## YPd₃Au₄ in Immm, No. 71
r2SCAN results
formation enthalpy: -0.49 eV atom⁻¹

## Ni9SnGe2 in P4/mmm
r2SCAN results
formation enthalpy: -0.20 eV atom⁻¹

## TaCo₂Al in Fm3̄m, No. 225
RPA@PBEsol results
remark: doubtful: it includes the strain energy of another functional's geometry
formation enthalpy: -0.41 eV atom⁻¹

## CeReH₉ in P6₃/mmc, No. 194
r2SCAN results
formation enthalpy: -0.25 eV atom⁻¹